Computed values

compound; symmetry; method; result
Ca3Ga4Al2; C2/m; GGA-PBEsol; theoretical band-gap energy 0.00 eV
Mn2Pd2PtAu2; C2/m; r²SCAN; DOS at the Fermi level 0.35 per eV per atom